r2SCAN predicts that Na4CeO4 in C2/m has a hole eff. mass (23° from [101]) of 2.3 m_e, a m_h* along [10−1] of 15 m_e and a hole effective mass along the b axis of 36 m_e.